Calculated properties

Mg2ZnGa9 (space group P4/mmm) by r²SCAN => average Bader volume of Mg 6.2 Å^3, average Bader volume of Zn 15.3 Å^3, average Bader volume of Ga 20.2 Å^3
Mg2HfZr2 (space group I4/mmm) by r²SCAN => average Bader volume of Mg 16.3 Å^3, average Bader volume of Hf 22.2 Å^3, average Bader volume of Zr 29.3 Å^3
Sc2Pt2Al (space group C2/c) by r²SCAN => average Bader volume of Sc 11.3 Å^3, average Bader volume of Pt 28.6 Å^3, average Bader volume of Al 11.4 Å^3
GeNb3O6 (space group P6_3/mcm) by r²SCAN => average Bader volume of Ge 17.4 Å^3, average Bader volume of Nb 11.0 Å^3, average Bader volume of O 13.6 Å^3
Sr2Ag (space group Pnma) by r²SCAN => average Bader volume of Sr 29.1 Å^3, average Bader volume of Ag 57.0 Å^3
K3Mg2CdH9 (space group P-3m1) by r²SCAN => average Bader volume of K 19.0 Å^3, average Bader volume of Mg 6.1 Å^3, average Bader volume of Cd 18.4 Å^3, average Bader volume of H 12.1 Å^3
Ag5AuSn2 (space group Pbam) by r²SCAN => average Bader volume of Ag 17.9 Å^3, average Bader volume of Au 21.4 Å^3, average Bader volume of Sn 20.0 Å^3
SrAuZn2Ga (space group Imm2) by r²SCAN => average Bader volume of Sr 19.1 Å^3, average Bader volume of Au 26.8 Å^3, average Bader volume of Zn 18.8 Å^3, average Bader volume of Ga 20.5 Å^3